Rh4TmB4 in P42/nmc, tetragonal | DFT (r2SCAN) | absorption cross section per unit volume of a small sphere in water from 400 to 700 nm: 14 μm²/μm³ | absorption cross section per unit volume of a small sphere in water from 700 to 1350 nm: 5.2 μm²/μm³
ErCr2Si2 in I4/mmm | DFT (r2SCAN) | absorption cross section per unit volume of a small sphere in water from 400 to 700 nm: 12 μm²/μm³ | absorption cross section per unit volume of a small sphere in water from 700 to 1350 nm: 4.9 μm²/μm³